Simulation summary

ε-TaN in P6̄2m, mobile electrons by HSE06 + spin-orbit coupling => Seebeck coefficient at 600 K (doping 1e+18 per cm³) -1 μV/K, Seebeck coefficient at 600 K (doping 1e+19 per cm³) -1 μV/K, Seebeck coefficient at 600 K (doping 1e+20 per cm³) -1 μV/K, Seebeck coefficient at 600 K (doping 1e+21 per cm³) -3 μV/K
CuInTe2 in I-42d, electrons by r2SCAN + spin-orbit coupling (remark: The undoped crystal's own electrons and holes change the coefficient by 10 μV/K or more up to 10¹⁸ per cm³ at 600 K and up to 10¹⁹ at 900 K, and the second set's often at heavier doping and lower temperature too. Those values hang on the gap, and on giving electrons and holes the same relaxation time. r2SCAN usually makes a gap too narrow. HSE06 gives these bands a gap of 0.80 eV) => Seebeck coefficient at 600 K (doping 1e+18 per cm³) -220 μV/K, Seebeck coefficient at 600 K (doping 1e+19 per cm³) -126 μV/K, Seebeck coefficient at 600 K (doping 1e+20 per cm³) -123 μV/K
Cs2SiAs2 in Ibam, holes by HSE06 + spin-orbit coupling => Seebeck coefficient at 600 K (doping 1e+18 per cm³) 580 μV/K, Seebeck coefficient at 600 K (doping 1e+19 per cm³) 383 μV/K, Seebeck coefficient at 600 K (doping 1e+20 per cm³) 199 μV/K, Seebeck coefficient at 600 K (doping 1e+21 per cm³) 66 μV/K
orthorhombic Hg₄SeS₃ in Pmn2₁, p-type carriers by r2SCAN + spin-orbit coupling (remark: The undoped crystal's own electrons and holes change the coefficient by 10 μV/K or more up to 10¹⁹ per cm³ at 300 K, up to 10²⁰ at 600 K and up to 10²⁰ at 900 K, and the second set's often at heavier doping and lower temperature too. Those values, of which some even have their sign reversed, hang on the overlap, and on giving electrons and holes the same relaxation time. r2SCAN can close a real gap) => Seebeck coefficient at 600 K (doping 1e+18 per cm³) -55 μV/K, Seebeck coefficient at 600 K (doping 1e+19 per cm³) -7 μV/K, Seebeck coefficient at 600 K (doping 1e+20 per cm³) 194 μV/K, Seebeck coefficient at 600 K (doping 1e+21 per cm³) 95 μV/K
Be2TeSe in I-42d, holes by r2SCAN + spin-orbit coupling => Seebeck coefficient at 600 K (doping 1e+18 per cm³) 577 μV/K, Seebeck coefficient at 600 K (doping 1e+19 per cm³) 381 μV/K, Seebeck coefficient at 600 K (doping 1e+20 per cm³) 199 μV/K, Seebeck coefficient at 600 K (doping 1e+21 per cm³) 74 μV/K
cubic mercury cadmium sulfide HgCd₃S₄ in P4̄3m, p-type carriers by HSE06 + spin-orbit coupling => Seebeck coefficient at 600 K (doping 1e+18 per cm³) 676 μV/K, Seebeck coefficient at 600 K (doping 1e+19 per cm³) 478 μV/K, Seebeck coefficient at 600 K (doping 1e+20 per cm³) 283 μV/K, Seebeck coefficient at 600 K (doping 1e+21 per cm³) 113 μV/K
CaSc2O4 in Fd-3m, holes by r2SCAN + spin-orbit coupling => Seebeck coefficient at 600 K (doping 1e+18 per cm³) 823 μV/K, Seebeck coefficient at 600 K (doping 1e+19 per cm³) 625 μV/K, Seebeck coefficient at 600 K (doping 1e+20 per cm³) 426 μV/K, Seebeck coefficient at 600 K (doping 1e+21 per cm³) 230 μV/K
orthorhombic barium strontium silicide Ba₃SrSi₂ in Pmc2₁, mobile electrons by r2SCAN + spin-orbit coupling (remark: The undoped crystal's own electrons and holes change the coefficient by 10 μV/K or more up to 10¹⁸ per cm³ at 600 K and up to 10¹⁹ at 900 K, and the second set's often at heavier doping and lower temperature too. Those values hang on the gap, and on giving electrons and holes the same relaxation time. r2SCAN usually makes a gap too narrow. HSE06 gives these bands a gap of 0.60 eV) => Seebeck coefficient at 600 K (doping 1e+18 per cm³) -250 μV/K, Seebeck coefficient at 600 K (doping 1e+19 per cm³) -320 μV/K, Seebeck coefficient at 600 K (doping 1e+20 per cm³) -156 μV/K, Seebeck coefficient at 600 K (doping 1e+21 per cm³) -68 μV/K
orthorhombic barium nickel phosphide BaNi₂P₄ in Immm, mobile electrons by r2SCAN + spin-orbit coupling (remark: The undoped crystal's own electrons and holes change the coefficient by 10 μV/K or more up to 10²¹ per cm³ at 300 K, up to 10²¹ at 600 K and up to 10²¹ at 900 K, and the second set's often at heavier doping and lower temperature too. Those values, of which some even have their sign reversed, hang on the overlap, and on giving electrons and holes the same relaxation time. r2SCAN can close a real gap. HSE06 gives these bands no gap) => Seebeck coefficient at 600 K (doping 1e+18 per cm³) 12 μV/K, Seebeck coefficient at 600 K (doping 1e+19 per cm³) 12 μV/K, Seebeck coefficient at 600 K (doping 1e+20 per cm³) 12 μV/K, Seebeck coefficient at 600 K (doping 1e+21 per cm³) 10 μV/K
orthorhombic zinc telluride ZnTe in Cmcm, p-type carriers by r2SCAN + spin-orbit coupling (remark: The undoped crystal's own electrons and holes change the coefficient by 10 μV/K or more up to 10²¹ per cm³ at 300 K, up to 10²¹ at 600 K and up to 10²¹ at 900 K, and the second set's often at heavier doping and lower temperature too. Those values hang on the overlap, and on giving electrons and holes the same relaxation time. r2SCAN can close a real gap) => Seebeck coefficient at 600 K (doping 1e+18 per cm³) 16 μV/K, Seebeck coefficient at 600 K (doping 1e+19 per cm³) 16 μV/K, Seebeck coefficient at 600 K (doping 1e+20 per cm³) 16 μV/K, Seebeck coefficient at 600 K (doping 1e+21 per cm³) 14 μV/K
orthorhombic Ag₃(NO₃)₂(N₃) in Cmc2₁, mobile electrons by HSE06 + spin-orbit coupling => Seebeck coefficient at 600 K (doping 1e+18 per cm³) -737 μV/K, Seebeck coefficient at 600 K (doping 1e+19 per cm³) -539 μV/K, Seebeck coefficient at 600 K (doping 1e+20 per cm³) -340 μV/K, Seebeck coefficient at 600 K (doping 1e+21 per cm³) -141 μV/K
tetragonal magnesium mercury sulfide MgHg₄S₅ in I4̄m2, p-type carriers by r2SCAN + spin-orbit coupling (remark: The undoped crystal's own electrons and holes change the coefficient by 10 μV/K or more up to 10¹⁹ per cm³ at 600 K and up to 10¹⁹ at 900 K, and the second set's often at heavier doping and lower temperature too. Those values, of which some even have their sign reversed, hang on the gap, and on giving electrons and holes the same relaxation time. r2SCAN usually makes a gap too narrow) => Seebeck coefficient at 600 K (doping 1e+18 per cm³) -27 μV/K, Seebeck coefficient at 600 K (doping 1e+19 per cm³) 423 μV/K, Seebeck coefficient at 600 K (doping 1e+20 per cm³) 256 μV/K, Seebeck coefficient at 600 K (doping 1e+21 per cm³) 98 μV/K
monoclinic calcium niobium oxide Ca₂Nb₂O₇ in P2₁, p-type carriers by r2SCAN + spin-orbit coupling (remark: The holes are so heavy that they may hop rather than move in bands, which the calculation assumes) => Seebeck coefficient at 600 K (doping 1e+18 per cm³) 793 μV/K, Seebeck coefficient at 600 K (doping 1e+19 per cm³) 594 μV/K, Seebeck coefficient at 600 K (doping 1e+20 per cm³) 396 μV/K, Seebeck coefficient at 600 K (doping 1e+21 per cm³) 200 μV/K
trigonal rubidium lithium chromium oxide RbLiCrO₄ in P31c, p-type carriers by HSE06 + spin-orbit coupling => Seebeck coefficient at 600 K (doping 1e+18 per cm³) 819 μV/K, Seebeck coefficient at 600 K (doping 1e+19 per cm³) 620 μV/K, Seebeck coefficient at 600 K (doping 1e+20 per cm³) 422 μV/K, Seebeck coefficient at 600 K (doping 1e+21 per cm³) 225 μV/K
rhombohedral As₂Te₂S in R3̄m, p-type carriers by r2SCAN + spin-orbit coupling (remark: The undoped crystal's own electrons and holes change the coefficient by 10 μV/K or more up to 10¹⁸ per cm³ at 600 K and up to 10¹⁹ at 900 K, and the second set's often at heavier doping and lower temperature too. Those values hang on the gap, and on giving electrons and holes the same relaxation time. r2SCAN usually makes a gap too narrow. HSE06 gives these bands a gap of 0.81 eV) => Seebeck coefficient at 600 K (doping 1e+18 per cm³) 622 μV/K, Seebeck coefficient at 600 K (doping 1e+19 per cm³) 475 μV/K, Seebeck coefficient at 600 K (doping 1e+20 per cm³) 282 μV/K, Seebeck coefficient at 600 K (doping 1e+21 per cm³) 119 μV/K
scheelite-type BaWO₄ in I4₁/a, p-type carriers by r2SCAN + spin-orbit coupling (remark: The holes are so heavy that they may hop rather than move in bands, which the calculation assumes) => Seebeck coefficient at 600 K (doping 1e+18 per cm³) 833 μV/K, Seebeck coefficient at 600 K (doping 1e+19 per cm³) 635 μV/K, Seebeck coefficient at 600 K (doping 1e+20 per cm³) 437 μV/K, Seebeck coefficient at 600 K (doping 1e+21 per cm³) 241 μV/K
C8H10CdK2N2 in C2/c, holes by HSE06 + spin-orbit coupling => Seebeck coefficient at 600 K (doping 1e+18 per cm³) 711 μV/K, Seebeck coefficient at 600 K (doping 1e+19 per cm³) 512 μV/K, Seebeck coefficient at 600 K (doping 1e+20 per cm³) 313 μV/K, Seebeck coefficient at 600 K (doping 1e+21 per cm³) 109 μV/K
hexagonal intermetallic CaHgSn in P6₃mc, p-type carriers by r2SCAN + spin-orbit coupling (remark: The undoped crystal's own electrons and holes change the coefficient by 10 μV/K or more up to 10²⁰ per cm³ at 300 K, up to 10²⁰ at 600 K and up to 10²⁰ at 900 K, and the second set's often at heavier doping and lower temperature too. Those values, of which some even have their sign reversed, hang on the overlap, and on giving electrons and holes the same relaxation time. r2SCAN can close a real gap. HSE06 gives these bands no gap) => Seebeck coefficient at 600 K (doping 1e+18 per cm³) -57 μV/K, Seebeck coefficient at 600 K (doping 1e+19 per cm³) -56 μV/K, Seebeck coefficient at 600 K (doping 1e+20 per cm³) -41 μV/K, Seebeck coefficient at 600 K (doping 1e+21 per cm³) 30 μV/K
AgAlO2 in P63/mmc, electrons by r2SCAN + spin-orbit coupling => Seebeck coefficient at 600 K (doping 1e+18 per cm³) -533 μV/K, Seebeck coefficient at 600 K (doping 1e+19 per cm³) -337 μV/K, Seebeck coefficient at 600 K (doping 1e+20 per cm³) -157 μV/K
Cd2TeSe in I-42d, holes by r2SCAN + spin-orbit coupling (remark: The undoped crystal's own electrons and holes change the coefficient by 10 μV/K or more up to 10¹⁸ per cm³ at 900 K, and the second set's often at heavier doping and lower temperature too. Those values hang on the gap, and on giving electrons and holes the same relaxation time. r2SCAN usually makes a gap too narrow. HSE06 gives these bands a gap of 1.27 eV) => Seebeck coefficient at 600 K (doping 1e+18 per cm³) 591 μV/K, Seebeck coefficient at 600 K (doping 1e+19 per cm³) 394 μV/K, Seebeck coefficient at 600 K (doping 1e+20 per cm³) 209 μV/K, Seebeck coefficient at 600 K (doping 1e+21 per cm³) 78 μV/K
tetragonal barium gold indium oxide Ba₂AuInO₄ in P4/mmm, p-type carriers by r2SCAN + spin-orbit coupling => Seebeck coefficient at 600 K (doping 1e+18 per cm³) 805 μV/K, Seebeck coefficient at 600 K (doping 1e+19 per cm³) 607 μV/K, Seebeck coefficient at 600 K (doping 1e+20 per cm³) 409 μV/K, Seebeck coefficient at 600 K (doping 1e+21 per cm³) 219 μV/K
Sr4BiSbO in I4mm, electrons by r2SCAN + spin-orbit coupling => Seebeck coefficient at 600 K (doping 1e+18 per cm³) -439 μV/K, Seebeck coefficient at 600 K (doping 1e+19 per cm³) -248 μV/K, Seebeck coefficient at 600 K (doping 1e+20 per cm³) -104 μV/K
monoclinic yttrium scandium sulfide YSc₃S₆ in P2₁/m, p-type carriers by HSE06 + spin-orbit coupling => Seebeck coefficient at 600 K (doping 1e+18 per cm³) 553 μV/K, Seebeck coefficient at 600 K (doping 1e+19 per cm³) 356 μV/K, Seebeck coefficient at 600 K (doping 1e+20 per cm³) 168 μV/K, Seebeck coefficient at 600 K (doping 1e+21 per cm³) 28 μV/K
Hf2O(PO4)2 in Cmce, holes by HSE06 + spin-orbit coupling => Seebeck coefficient at 600 K (doping 1e+18 per cm³) 746 μV/K, Seebeck coefficient at 600 K (doping 1e+19 per cm³) 548 μV/K, Seebeck coefficient at 600 K (doping 1e+20 per cm³) 350 μV/K, Seebeck coefficient at 600 K (doping 1e+21 per cm³) 161 μV/K